Q: What does r²SCAN+rVV10 give for HfSnMoTe6 (P-3) (NSP calculation)?
A: The formation energy per atom is -0.46 eV/atom.

Task: estimate the r2SCAN result for CaCoH3 (Pm-3m).
Answer: formation energy per atom -0.52 eV/atom

Q: What does r2SCAN give for Sr3Co4Si4 (I-43m)?
A: The formation energy per atom is -0.35 eV/atom.

Task: estimate the r²SCAN+U result for monoclinic Fe2(SO4)3.
Answer: formation energy per atom -1.60 eV/atom
Experimentally, it has a formation enthalpy of -2585.2 kJ/mol (monoclinic, 298.15 K, acid solution calorimetry).

Q: What does LDA give for Ta2W4Ru (R-3m) (remark: doubtful: it includes the strain energy of another functional's geometry)?
A: The formation energy per atom is -0.08 eV/atom.

Task: estimate the r2SCAN result for Sr3Ag2 (P4/mbm).
Answer: formation energy per atom -0.23 eV/atom

Q: What does r2SCAN give for ZrFe10B3 (Fm-3m)?
A: The formation energy per atom is -0.13 eV/atom.

Task: estimate the r2SCAN result for Nd2Tl (P63/mmc).
Answer: formation energy per atom -0.40 eV/atom

Q: What does LDA give for TaPt (P4/mmm)?
A: The formation energy per atom is -0.67 eV/atom.

Task: estimate the r2SCAN result for BaCuSi2As3 (Pnma).
Answer: formation energy per atom -0.51 eV/atom

Q: What does r2SCAN give for MnCuAu4 (P4/mmm)?
A: The formation energy per atom is -0.15 eV/atom.

Q: What does r2SCAN give for Tb2CdS4 (Pnma)?
A: The formation energy per atom is -1.93 eV/atom.

Task: estimate the r²SCAN+rVV10 result for C12H14N4O6 (P-1).
Answer: formation energy per atom -0.40 eV/atom

Task: estimate the r2SCAN result for PtO (Pnma).
Answer: formation energy per atom -0.48 eV/atom
In experiments on PtO (P42/mmc), the formation enthalpy is -71.2 kJ/mol, or -0.369 eV/atom (298 K).

Task: estimate the r2SCAN result for a statistically disordered mixed crystal of Zr3.75Y1.25Ge3 (P63/mcm).
Answer: formation energy per atom -0.83 eV/atom

Task: estimate the PET-MAD-S 1.6 (machine-learned potential) result for TaNb2Mo3 (P4/mmm).
Answer: formation energy per atom -0.13 eV/atom

Task: estimate the r2SCAN result for Hf3Ir6Zn2Ga (Immm).
Answer: formation energy per atom -0.81 eV/atom

Q: What does r²SCAN+rVV10 give for TlGdSeS (R3m)?
A: The formation energy per atom is -1.63 eV/atom.

Task: estimate the PET-OMat-S (machine-learned potential) result for VNb2Si2C5 (P3m1).
Answer: formation energy per atom 0.12 eV/atom

Q: What does r2SCAN give for Cr8O21 (P-1)?
A: The formation energy per atom is -1.83 eV/atom.
In the lab, it shows a formation enthalpy of -4677.7 kJ/mol (298 K).

Task: estimate the LDA result for Rb2NbCl6 (Fm-3m).
Answer: formation energy per atom -1.85 eV/atom
Measurements on Rb2NbCl6 (Fm-3m) find a formation enthalpy of -1619 kJ/mol, or -1.864 eV/atom.

Task: estimate the PBEsol result for AmAs (R-3m) (remark: not the ground state).
Answer: formation energy per atom -1.15 eV/atom

Task: estimate the r2SCAN result for Li4Hg (I4/m).
Answer: formation energy per atom -0.24 eV/atom

Q: What does r²SCAN+rVV10 give for ordered RbI0.5Cl0.5 (R-3m)?
A: The formation energy per atom is -1.98 eV/atom.

Task: estimate the LDA result for Zr2CS MAX phase.
Answer: formation energy per atom -1.56 eV/atom

Q: What does r²SCAN+D3(BJ) give for C16H28N2O2Hg (C2)?
A: The formation energy per atom is -0.20 eV/atom.

Task: estimate the r²SCAN+rVV10 result for TlCaTaS4 (P21/m).
Answer: formation energy per atom -1.32 eV/atom

Q: What does mBEEF give for HfV2B6 (P6/mmm) (remark: doubtful: it includes the strain energy of another functional's geometry)?
A: The formation energy per atom is -0.75 eV/atom.

Task: estimate the HSE06 result for NbInSn (Cmcm).
Answer: formation energy per atom -0.03 eV/atom

Q: What does HSEsol give for BaBi2O4 (C2/m)?
A: The formation energy per atom is -1.72 eV/atom.

Q: What does r2SCAN give for Nb2Rh2AlSb (I-42d)?
A: The formation energy per atom is -0.64 eV/atom.

Q: What does r2SCAN give for La2CdO2Se2 (P42/nmc)?
A: The formation energy per atom is -2.66 eV/atom.